Simulation summary

Crystal  Symmetry  System  Functional  Remark  Result
copper magnesium tin sulfide (Cu2MgSnS4)  I-42m  copper vacancy (V(Cu)), in the growth limit that most favours this defect  r²SCAN with HSE06 band edges  -  defect formation energy at the valence band maximum (q = 0) 1.27 eV; defect formation energy at the valence band maximum (q = -1) 1.38 eV
ScPd6Ge2  P-62m  -  DFT-PBEsol  -  mean atomic volume 15.1 A^3/atom
magnesium wolframate (MgWO4)  Pbcn  -  DFT-r2SCAN  -  vibrational Helmholtz energy A_vib at 50 K 75 meV/atom; vibrational Helmholtz energy A_vib at 100 K 74 meV/atom; vibrational Helmholtz energy A_vib at 200 K 67 meV/atom; vibrational Helmholtz energy A_vib at 298 K 52 meV/atom; vibrational Helmholtz energy A_vib at 600 K -26 meV/atom; vibrational Helmholtz energy A_vib at 1000 K -183 meV/atom
Zr2ZnSi  Amm2  -  DFT-r2SCAN  -  computed E_gap 0.00 eV
TaN(110)/ML SnSe2  -  -  r²SCAN+rVV10 with HSE06 band edges  the sheet didn't stay whole; this method failed a lab check: a barrier's change between two contacts, against spectra  φBn 0.0630 eV; φBp 1.37 eV
NaSrTaS4  P21/m  -  r²SCAN + spin-orbit coupling  -  spin-orbit-induced spin splitting in the valence band 0.00 meV; spin-splitting coefficient αVB 0.00 eV Å; conduction-band spin splitting 0.00 meV; spin-splitting coefficient αCB 0.00 eV Å
Ta2W3Zn  P4/nmm  -  DFT-r2SCAN  -  ρ_calc 16.50 g/cc; energy of cohesion 6.86 eV atom⁻¹; electronic DOS g(EF) 0.589 per eV per atom
Sr2AcReO6  P-1  -  DFT-r2SCAN  -  shortest Re–O bond length 1.95 Å; shortest Ac–O bond length 2.44 Å; shortest Sr–O bond length 2.50 Å
SrRu3O9  P21/m  (021) surface, ending in 2 O over O and, on the other side, ending in O over O and Ru2O  DFT-r2SCAN  -  avg. surface energy γs 0.82 J/m^2; isotropic part of the mean tensile surface stress -0.4 N/m
Ga7AlSb8  F-43m  oxygen substituting for antimony (O(Sb)), Wyckoff position 16e at (0.37, 0.37, 0.37)  r²SCAN+rVV10 with HSE06 band edges  further charges may be stable  ZPL of the conduction-band-to-defect transition (initial charge state +1) 0.61 eV; Franck–Condon shift for electron capture at charge +1 0.22 eV; average phonon energy for electron capture in charge state +1 16 meV; lower bound to the Huang-Rhys S factor for electron capture at a centre in charge state +1 13.5; classical barrier for nonradiative electron capture in the +1 charge state 0.18 eV; luminescence band maximum for radiative capture of an electron by the defect with charge +1 0.39 eV
trilead tetraoxide (Pb3O4)  Pbam  electron transport  r²SCAN + spin-orbit coupling  -  300 K Seebeck coefficient when doped to 1e+18 carriers per cubic centimeter -480 μV/K; 300 K Seebeck coefficient when doped to 1e+19 carriers per cubic centimeter -284 μV/K; 300 K Seebeck coefficient when doped to 1e+20 carriers per cubic centimeter -116 μV/K; 300 K Seebeck coefficient when doped to 1e+21 carriers per cubic centimeter -33 μV/K
Ta3Sb(PO4)6  R3  -  DFT-r2SCAN  -  longitudinal e_max 0.49 C/m²; max. longitudinal piezo coefficient d 8.3 pC/N; max. shear d coefficient 16.9 pC/N; magnitude of the hydrostatic piezoelectric coefficient dh 0.9 pC/N; maximum longitudinal piezoelectric voltage coefficient 70.9 mV m/N; maximum piezoelectric coupling k² for the thickness mode 1.8 %